Computed values

Crystal	Symmetry	System	Method	Remark	Result
MgNi2Ga2	P-3m1	-	DFT (r2SCAN)	-	unscreened Drude plasma energy 5.98 eV; minimum unscreened ħω_p over polarizations 5.84 eV; lowest-energy plasmon 14.40 eV; plasmonic figure of merit −ε′/ε″ at 633 nm 0.25; total solar absorptance of an opaque surface 42 %; visible light transmission (VLT) through a 10 nm film 46 %
Ag2MnCr2S6	C2/m	at 600 K	DFT (r2SCAN)	-	wavenumber below which modes carry 50% of the heat in a polycrystal with 100 nm grains 109 cm⁻¹; wavenumber below which modes carry 90% of the heat in a polycrystal with 100 nm grains 201 cm⁻¹
C46H26Br6N8O12	P-1	at 3 GPa	HSE06+D3(BJ)	without LO-TO splitting	highest Γ-point phonon frequency 3456 cm⁻¹
AgFeGe2O6	C2/c	-	r2SCAN+U	-	shear modulus μ 50 GPa; elastic modulus (E) 130 GPa